Calculated properties

CaAlSiO4F in C2/c, Al vacancy | r2SCAN with HSE06 band edges (remark: further charges may be stable) | number of unpaired spins in charge state +1: 2 | number of unpaired spins in charge state 0: 1 | number of unpaired spins in charge state -2: 1 | number of unpaired spins in charge state -3: 0.00
CeBr₃ in #176 | r2SCAN+U | average Ce vibrational frequency ωav: 98 cm-1 | average Br vibrational frequency ωav: 108 cm-1
CaLaPd₂Ge₄ in #38 | r2SCAN meta-GGA | Vzz at the Ca nucleus: 0.96 ×10²¹ V/m² | calcium electric field gradient (EFG) asymmetry parameter: 0.33 | modulus of the calcium nuclear quadrupole coupling e²Qq/h: 0.944 MHz | frequency of the uppermost Ca NQR line: 0.200 MHz | Vzz at the La nucleus: 5.91 ×10²¹ V/m² | lanthanum electric field gradient (EFG) asymmetry parameter: 0.61
BaGe in #63 | r2SCAN meta-GGA | √⟨u²⟩ per Cartesian component for Ba at 298 K: 0.110 angstrom | √⟨u²⟩ per Cartesian component for Ge at 298 K: 0.109 angstrom
TiNb₄Tc₅ in #123 | r2SCAN meta-GGA | 3d-projected electron count per Ti site in the occupied bands: 2.8 | DOS-weighted average of E − EF over occupied Ti 3d states: -1.90 eV | 4d-projected electron count per Nb site in the occupied bands: 4.1 | DOS-weighted average of E − EF over occupied Nb 4d states: -2.82 eV | 4d-projected electron count per Tc site in the occupied bands: 6.2 | DOS-weighted average of E − EF over occupied Tc 4d states: -2.45 eV
NaSc₄S₅ in #71 | r2SCAN meta-GGA | Wulff shape elongation: 1.09 | particle flatness (Wulff model): 1.023 | area fraction of the dominant facet family in the Wulff shape: 56 % | Wulff-averaged surface energy: 0.57 J/m2 | formation energy of a 5 nm nanoparticle: -1.968 eV/atom | sphericity of the equilibrium crystal shape: 0.83
Co₂Ni₈Rh in #12 | r2SCAN meta-GGA | net spin moment: 0.96 μB per atom
SiOCl₂ in #2 | r2SCAN with spin–orbit coupling | valence-band spin splitting Δv: 0.00 meV | valence-band spin-splitting coefficient α: 0.00 eV Å | SOC-induced conduction-band spin splitting: 0.00 meV | conduction-band spin-splitting constant α: 0.00 eV Å
NbWPtCu in #25 | PET-OMat-S (machine-learned potential) | minimum optical phonon frequency ω_min at the Γ point (imaginary modes negative): 56.59 cm-1
Zr4GaAlC2 in P-6m2 | r2SCAN meta-GGA | real permittivity ε′ at 633 nm: 2.2 | ε2 at 633 nm: 16
cubic In₂O₃, molybdenum atom occupying an indium lattice site complexed with hydrogen at an interstitial site | PBE0 | complex binding energy for (Mo_In-Hᵢ)•••• formed from Mo_In••• + Hᵢ• (positive = bound): -0.84 eV | complex binding energy for (Mo_In-Hᵢ)••• formed from Mo_In•• + Hᵢ• (positive = bound): -0.58 eV | complex binding energy for (Mo_In-Hᵢ)•• formed from Mo_In• + Hᵢ• (positive = bound): -0.26 eV
CaSc₂Se₄ in #10, electrons as charge carriers | HSE06 with spin–orbit coupling | thermopower at 900 K for a doping level of 1e+18 cm⁻³: -632 μV K⁻¹ | thermopower at 900 K for a doping level of 1e+19 cm⁻³: -434 μV K⁻¹ | thermopower at 900 K for a doping level of 1e+20 cm⁻³: -246 μV K⁻¹ | thermopower at 900 K for a doping level of 1e+21 cm⁻³: -102 μV K⁻¹
CuSO₄ in #11 | r2SCAN+U+rVV10 | Vzz at the Cu nucleus: -20.2 ×10²¹ V/m² | copper electric field gradient (EFG) asymmetry parameter: 0.40 | modulus of the copper nuclear quadrupole coupling e²Qq/h: 107 MHz | frequency of the uppermost Cu NQR line: 55.0 MHz | Vzz at the S nucleus: 3.59 ×10²¹ V/m² | sulfur electric field gradient (EFG) asymmetry parameter: 0.16
NbPt₅Zn₄ in #123 | r2SCAN meta-GGA | hyperbolic bandwidth: 0.00 eV | avg. Im ε_inter for λ from 800 to 2500 nm: 38
GeSe2 in P42/nmc, no spin | r2SCAN+rVV10 | mean atomic volume: 25.6 Å^3/atom
SnGeS₂ in #11 | AMSET without the carriers' screening of phonons (r2SCAN's bands fitted to HSE06's, with spin-orbit coupling) | relative contribution of polar optical phonons to electron scattering in the pure crystal at 600 K: 97 % | thermoelectric power factor (PF) anisotropy ratio, best/worst axis, with electron doping optimised for the best axis (AMSET, T = 600 K): 2.6 | maximum n-type power factor along the best axis at 600 K (AMSET): 36.9 μW/(cm K²) | AMSET n-type conductivity at 600 K for n = 10¹⁹ cm⁻³: 78 S/cm | electron mobility at n = 10¹⁹ cm⁻³ and 600 K (AMSET): 49 cm²/Vs
Ti₃Re₂Pt (1 0 3) surface in #123 | r2SCAN meta-GGA | work function Φ: 4.62 eV
Ti₂IBrCl₂ in #31 | r2SCAN+U+rVV10 | hole DOS effective mass: 11 mₑ | valence-band effective DOS at 300 K: 9e+20 cm^-3 | VB1–VB2 splitting in the spin channel of the VBM: 0.00 eV
La₆Mg₂₃Sb (1 0 0) surface in #225, La₄Mg₃Sb-terminated, with 4 Mg beneath | r2SCAN meta-GGA | work function Φ: 3.18 eV
CsCl-type SmCd in #221 | r2SCAN meta-GGA (remark: 4f moments left out) | slope of ln(magnetic moment) vs. ln(volume): -0.85 | modulus of hydrostatic compression: 55.7 GPa
melilite-type Sr₂MnGe₂OS₆ | r2SCAN meta-GGA | AFM–PM transition temperature TN: 32 K | mean-field ordering temperature: 50 K | θCW: -50 K | width of the magnon spectrum: 5.2 meV | spin-wave velocity vsw (maximum): 3.7 km s⁻¹ | lowest spin-wave speed c_min: 1.3 km s⁻¹
Ra₂PuTiO₆ in #225 | r2SCAN meta-GGA | ΔHf: -3.28 eV/atom
Ca₂TaMoO₆ in #14 | r2SCAN+U | ΔHf: -3.10 eV/atom
Ag3SbO4 in P4122, electrons | r2SCAN with spin–orbit coupling (remark: The undoped crystal's own electrons and holes change the coefficient by 10 μV/K or more up to 10¹⁸ per cm³ at 300 K, up to 10¹⁹ at 600 K and up to 10¹⁹ at 900 K, and the second set's often at heavier doping and lower temperature too. Those values hang on the gap, and on giving electrons and holes the same relaxation time. r2SCAN usually makes a gap too narrow. HSE06 gives these bands a gap of 1.04 eV) | thermopower at 600 K for a doping level of 1e+18 cm⁻³: -194 μV K⁻¹ | thermopower at 600 K for a doping level of 1e+19 cm⁻³: -200 μV K⁻¹ | thermopower at 600 K for a doping level of 1e+20 cm⁻³: -104 μV K⁻¹